DFT results

## EuPd₂Si₂ (space group P4/nmm)
HSEsol results
conventional cell volume: 175.7 Å³
number of atoms in the cell: 10